Computed values

- zinc(II) selenide, (110) surface, film 12.0 angstroms in thickness: DFT (PBEsol) surface formation energy 0.4 J/m^2; vs lab value: surface energy 0.6 J/m² ((110) face, fracture energy, fracture experiments)